crystal; space group; case; theory; remark; result
Sn2B2O5; P1; electrons; HSE06 + spin-orbit coupling; -; "(S²σ/τ)_max at T = 300 K 5.4 ×10¹⁰ W/(m K² s); (S²σ/τ)_max at T = 600 K 15 ×10¹⁰ W/(m K² s); (S²σ/τ)_max at T = 900 K 21 ×10¹⁰ W/(m K² s)"
BeZnSn2As4; I-42m; electrons; r²SCAN + spin-orbit coupling; The undoped crystal's own electrons and holes change the coefficient by 10 μV/K or more up to 10¹⁸ per cm³ at 600 K and up to 10¹⁹ at 900 K, and the second set's often at heavier doping and lower temperature too. Those values hang on the gap, and on giving electrons and holes the same relaxation time. r2SCAN usually makes a gap too narrow. HSE06 gives these bands a gap of 0.73 eV; "(S²σ/τ)_max at T = 300 K 3.9 ×10¹⁰ W/(m K² s); (S²σ/τ)_max at T = 600 K 15 ×10¹⁰ W/(m K² s); (S²σ/τ)_max at T = 900 K 30 ×10¹⁰ W/(m K² s)"
BaSi(PO4)2; C2/m; conduction-band electrons; r²SCAN + spin-orbit coupling; -; "(S²σ/τ)_max at T = 300 K 3.0 ×10¹⁰ W/(m K² s); (S²σ/τ)_max at T = 600 K 8.1 ×10¹⁰ W/(m K² s); (S²σ/τ)_max at T = 900 K 14 ×10¹⁰ W/(m K² s)"
AgHg2GaS4; I-42m; p-type carriers; HSE06 + spin-orbit coupling; -; "(S²σ/τ)_max at T = 300 K 15 ×10¹⁰ W/(m K² s); (S²σ/τ)_max at T = 600 K 41 ×10¹⁰ W/(m K² s); (S²σ/τ)_max at T = 900 K 59 ×10¹⁰ W/(m K² s)"
NiSi3P4; I-42m; electrons; r²SCAN + spin-orbit coupling; The undoped crystal's own electrons and holes change the coefficient by 10 μV/K or more up to 10¹⁹ per cm³ at 600 K and up to 10²⁰ at 900 K, and the second set's often at heavier doping and lower temperature too. Those values hang on the gap, and on giving electrons and holes the same relaxation time. r2SCAN usually makes a gap too narrow. HSE06 gives these bands a gap of 0.90 eV; "(S²σ/τ)_max at T = 300 K 14 ×10¹⁰ W/(m K² s); (S²σ/τ)_max at T = 600 K 45 ×10¹⁰ W/(m K² s); (S²σ/τ)_max at T = 900 K 89 ×10¹⁰ W/(m K² s)"
SrZnAs2O7; P21/c; p-type carriers; HSE06 + spin-orbit coupling; The holes are so heavy that they may hop rather than move in bands, which the calculation assumes; "(S²σ/τ)_max at T = 600 K 6.1 ×10¹⁰ W/(m K² s); (S²σ/τ)_max at T = 900 K 6.6 ×10¹⁰ W/(m K² s)"
InTa(PO4)2; C2/m; conduction-band electrons; r²SCAN + spin-orbit coupling; -; "(S²σ/τ)_max at T = 300 K 11 ×10¹⁰ W/(m K² s); (S²σ/τ)_max at T = 600 K 20 ×10¹⁰ W/(m K² s); (S²σ/τ)_max at T = 900 K 23 ×10¹⁰ W/(m K² s)"
Ag2PtF6; R-3; conduction-band electrons; HSE06 + spin-orbit coupling; -; "(S²σ/τ)_max at T = 300 K 17 ×10¹⁰ W/(m K² s); (S²σ/τ)_max at T = 600 K 17 ×10¹⁰ W/(m K² s); (S²σ/τ)_max at T = 900 K 15 ×10¹⁰ W/(m K² s)"
AuO; C2/c; p-type carriers; HSE06 + spin-orbit coupling; -; "(S²σ/τ)_max at T = 300 K 18 ×10¹⁰ W/(m K² s); (S²σ/τ)_max at T = 600 K 34 ×10¹⁰ W/(m K² s); (S²σ/τ)_max at T = 900 K 46 ×10¹⁰ W/(m K² s)"
BaAl4Sb2O12; I4/m; electrons; r²SCAN + spin-orbit coupling; -; "(S²σ/τ)_max at T = 300 K 2.8 ×10¹⁰ W/(m K² s); (S²σ/τ)_max at T = 600 K 7.4 ×10¹⁰ W/(m K² s); (S²σ/τ)_max at T = 900 K 13 ×10¹⁰ W/(m K² s)"
TaP; I41md; p-type carriers; HSE06 + spin-orbit coupling; -; "(S²σ/τ)_max at T = 300 K 8.0 ×10¹⁰ W/(m K² s); (S²σ/τ)_max at T = 600 K 17 ×10¹⁰ W/(m K² s); (S²σ/τ)_max at T = 900 K 32 ×10¹⁰ W/(m K² s)"
SrCuTeF; P4/nmm; electrons; HSE06 + spin-orbit coupling; -; "(S²σ/τ)_max at T = 300 K 8.6 ×10¹⁰ W/(m K² s); (S²σ/τ)_max at T = 600 K 34 ×10¹⁰ W/(m K² s); (S²σ/τ)_max at T = 900 K 66 ×10¹⁰ W/(m K² s)"